Compound  Symmetry  Functional  Result
AlBAs$_2$  R3m, rhombohedral  CHGNet 0.3.0 (machine-learned potential)  unit cell volume (hexagonal axes) 433.3 Å³; number of atoms in the cell 24
Nb2CN  P-3m1  DFT-PBEsol  unit cell volume 42.68 Å³; number of atoms in the cell 4
Hf2CuSi2  P4/mbm  DFT-r2SCAN  unit cell volume 160.0 Å³; number of formula units Z 2; volume per atom 16.00 Å³
Sn$_2$SSe  Pmm2, orthorhombic  PET-OMat-S (machine-learned potential)  unit cell volume 107.1 Å³; number of formula units Z 1
GaMn  Pmma, orthorhombic  DFT-r2SCAN  unit cell volume (Z = 4) 113.4 Å³
BeCs$_2$SiTe$_4$  C2, monoclinic  DFT-r2SCAN  unit cell volume (16 atoms) 635.0 Å³; volume per atom 39.69 Å³
Cu$_3$Ag  R$\bar{3}$m, rhombohedral  DFT-r2SCAN  unit cell volume (hexagonal axes) 314.0 Å³; number of atoms in the cell 24; volume per atom 13.08 Å³
Co$_3$B$_2$  Imma, orthorhombic  DFT-PBEsol  unit cell volume 174.9 Å³; number of atoms in the cell 20
chalcopyrite AgTlSe2  I-42d  MS-PBEl  unit cell volume (Z = 4) 473.6 Å³
Mg$_5$Se$_4$Te  R3m, rhombohedral  GAM  unit cell volume (hexagonal axes) 870.7 Å³; number of formula units Z 3
TiNi6Si  Fm-3m  DFT-r2SCAN  unit cell volume (Z = 4) 350.1 Å³; volume per atom 10.94 Å³
VHf$_2$Ge$_2$  P4/mbm, tetragonal  DFT-PBEsol  unit cell volume 168.4 Å³; number of atoms in the cell 10; volume per atom 16.84 Å³
Ga$_3$Ru$_2$Ni  P$\bar{3}$m1, trigonal  DFT-PBEsol  unit cell volume (6 atoms) 77.38 Å³
Sn$_3$Ti$_3$Zr$_2$Hf  Amm2, orthorhombic  r²SCAN+SOC  unit cell volume 372.6 Å³; number of atoms in the cell 18
tetragonal CdAg$_2$I$_4$  I$\bar{4}$2m, tetragonal  r²SCAN+D4  unit cell volume (Z = 2) 522.8 Å³
MgBeBN  P-3m1  DFT-r2SCAN  unit cell volume (16 atoms) 133.4 Å³; volume per atom 8.340 Å³
HgS  P3m1, trigonal  r²SCANh+SOC  unit cell volume (16 atoms) 408.3 Å³; volume per atom 25.52 Å³
Cs$_2$Sb$_2$STe$_2$Se  P1, triclinic  DFT-r2SCAN  unit cell volume 347.5 Å³; number of formula units Z 1
Na$_7$P$_5$O$_{16}$  C2/c, monoclinic  r²SCAN+rVV10  unit cell volume (112 atoms) 1567 Å³
In$_{12}$Cu$_2$LaSr  I4/mmm, tetragonal  DFT-r2SCAN  unit cell volume (Z = 2) 814.9 Å³
Sn$_2$Ge$_5$C  Pm, monoclinic  PET-OMat-S (machine-learned potential)  unit cell volume (Z = 1) 187.2 Å³
double perovskite IrLa$_2$LiO$_6$  -  DFT-r2SCAN  unit cell volume (Z = 2) 246.6 Å³; volume per atom 12.33 Å³
MoTa$_3$  P4/mmm, tetragonal  DFT-PBEsol  unit cell volume 67.91 Å³; number of atoms in the cell 4
InZn$_2$Cu$_3$Hf$_3$Mg$_3$  Imm2, orthorhombic  BEEF-vdW  unit cell volume (Z = 2) 425.1 Å³